Simulation summary

We ran DFT-r2SCAN on InP (indium phosphide) (space group P6_3/mmc) (under 2 GPa) and found that its lattice parameter a is 3.824 Å, its cell length c is 6.504 Å, its crystallographic density Dx is 5.878 g/cm^3, its average nearest-neighbor distance ⟨dNN⟩ is 2.742 Å and its average In-site bond length (6 nearest neighbors) is 2.742 Å. Experiment gives InP (F-43m) at ambient pressure a density of 4.787 g/cm³ (300 K). We ran r2SCAN + spin-orbit coupling on I5KSn2 (space group I4/mcm) and found that its spin splitting of the valence band is 0.00 meV, its k-linear spin-splitting coefficient of the valence band is 0.00 eV Å, its CB spin splitting is 0.00 meV and its SOC-induced spin-splitting parameter α (conduction band) is 0.00 eV Å.